| compound | space group | system | functional | remark | result |
|---|---|---|---|---|---|
| skutterudite Rh2Ge3S3 | - | - | r2SCAN | - | pressure derivative of the band gap -3.3 meV/GPa; calculated volume deformation potential of the band gap aV 0.40 eV; bulk modulus of elasticity 122 GPa |
| Fe1 Mg2 O6 Te1 | P1, #1 | - | HSE06 | - | calculated Eg^dir 2.03 eV; calculated Eg^SOC 2.02 eV |
| Ba3In2(AsO4)4 | P21/c | - | r2SCAN | - | ⟨V_Bader⟩(Ba) 24.9 Å³; ⟨V_Bader⟩(In) 11.7 Å³; ⟨V_Bader⟩(As) 7.7 Å³; ⟨V_Bader⟩(O) 15.4 Å³ |
| Ac1 La1 Rb2 Se4 | P2/m, #10 | - | DSH | - | calculated VBM–CBM gap 3.9 eV |
| chalcopyrite In0.5Ga0.5P | I-42d, #122 | Va(P) center | DD-RSH-CAM | further charges may be stable | charge-state transition level (3+/+) referenced to the VBM 0.05 eV; charge-state transition level (3+/+) under the CBM 1.98 eV; charge-state transition level (+/−) referenced to the VBM 1.41 eV; charge-state transition level (+/−) under the CBM 0.62 eV; charge-state transition level (−/2−) referenced to the VBM 1.93 eV; charge-state transition level (−/2−) under the CBM 0.11 eV |
| Al1 B2 Ga2 N5 | R3m, #160 | at 9 GPa | PBEsol | - | orientationally averaged effective hole mass (harmonic average) 0.742 m_0 |
| Au1 Cr1 Se4 | P2/m, #10 | - | r2SCAN | - | me* along [10−1] 0.35 m_0; me* along b 0.40 m_0; electron mass 19° off the [101] direction 10 m_0 |
| Br6 Cs2 Ta1 | Fm-3m, #225 | - | BEEF-vdW | - | ν (Hill average) 0.284; polycrystalline longitudinal sound velocity 1.922 km/s; transverse acoustic velocity vT in polycrystalline form 1.056 km/s; Debye temperature ΘD from the average sound velocity 103.2 K |